Simulation summary

crystal	space group	method	result
LiCoBa₂N	P4/mmm	r²SCAN+rVV10	unit cell volume (5 atoms) 119.5 Å³
SrCaZrRuO6	Pmmm	DFT (PBEsol)	unit-cell volume 127.4 Å³; number of atoms in the cell 10